With HSE06 hybrid DFT, we obtain for ordered AgIn0.5Ga0.5Te2 (I-4) a unit-cell volume of 520.3 Å³, a number of atoms in the cell of 16 and a volume per atom of 32.52 Å³.